Simulation summary

Ta2VFe3 in R-3m by LDA => net moment 0.00 μB/formula unit
Na2PtSe2 in Cmc21 by rev-vdW-DF2 => magnetic moment per formula unit 0.00 μB
La3NbS5 in Pnma by r2SCAN+rVV10 => net magnetic moment 0.00 μB per formula unit
YCu2ScS4 in Pm by r²SCAN => magnetic moment 0.00 μB per formula unit
NbFe3Ni12 in P4/mmm by r²SCAN (remark: the magnetic order is undecided) => net moment 0.00 μB/formula unit
MgAl2O(BO3)2 in P-31c by HSE06 => magnetic moment 0.00 μB/formula unit
Ce5Gd2O13 in R3m by r²SCAN => magnetic moment 0.00 μB/formula unit
NiSb2O6 in P42/mnm by HSE06 => net moment 0.00 μB/formula unit
VTe in Cmcm by WC => total magnetic moment 0.00 μB/formula unit
Mn4Co2SiGe in P-4m2 by r²SCAN (remark: doubtful) => net magnetic moment 6.0 μB per formula unit
Fe3Ni2N in C2/m by r²SCAN => net moment per formula unit 9.33 μB
Ta3P6TeO24 in R3 by r²SCAN => net magnetic moment 1.00 μB per formula unit
PdTlPb in Fmmm by r²SCAN => total spin moment 0.00 μB per formula unit
Mn5Fe2Pt3 in P4/mmm by PBEsol (remark: another spin order may be lower) => magnetic moment 18.34 μB/formula unit
Ni3Mo2O8(SeO3) in P-1 by r2SCAN+U => total magnetic moment 6.00 μB/formula unit
NaLiBe2N2 in I4/mcm by HSE06 => total spin moment 0.00 μB/formula unit